formula, symmetry, theory, electronic density of states at the Fermi level N(EF) [per eV per atom]
Zr2Ni2Rh4B, "I4/mmm, No. 139", DFT (r2SCAN), 0.55
Hf3Mo2Pt, P-3m1, DFT (r2SCAN), 0.72
ScTaRuRh, "F-43m, No. 216", DFT (r2SCAN), 0.77
Mg3Ir2Ga, "Fd-3m, No. 227", DFT (r2SCAN), 0.33
ZrPd14In, "P4/mmm, No. 123", DFT (r2SCAN), 0.85
Y2HfFe9, R-3m, DFT (r2SCAN), 0.60
MnPdPtIn, "I-4m2, No. 119", DFT (r2SCAN), 0.36
V4Mo3Ru, "P4/mmm, No. 123", DFT (r2SCAN), 0.51
Rb3Y2PaS6, "C2/m, No. 12", r²SCAN+rVV10, 0.50
Sr3Pd2Cu3, Cmcm, DFT (r2SCAN), 0.35
TiNb2Mo, P4/mmm, DFT (r2SCAN), 1.21
Pd6CuGa2, "P42/mnm, No. 136", DFT (r2SCAN), 0.40